formula  symmetry  theory  remark  result
Lu2Ag2In  P4/mbm  DFT-r2SCAN  -  volume of the conventional unit cell (Z = 2) 224.7 Å³
alpha-iron  -  DFT-PBE  -  volume of the conventional unit cell (2 atoms) 22.66 Å³; volume per atom 11.33 Å³
AgScTe₂  P3m1  r2SCAN+rVV10  -  volume of the conventional unit cell (Z = 1) 115.4 Å³
BaNaP  P6̄2m  DFT-HSE06  -  volume of the conventional unit cell (9 atoms) 255.1 Å³
RuW  P4/mmm  DFT-PBE  -  volume of the conventional unit cell (2 atoms) 30.03 Å³
MnTe  P42/mnm  SevenNet-0 (machine-learned potential)  not the ground state  volume of the conventional unit cell (8 atoms) 269.1 Å³
Cu₃NbS₂Se₂  Cmm2  DFT-r2SCAN  -  volume of the conventional unit cell 346.2 Å³; number of formula units Z 2
As₂Ca₃CdS₂Zn  R3̄m  r2SCAN+rVV10  -  volume of the conventional unit cell (hexagonal axes, 54 atoms) 1219 Å³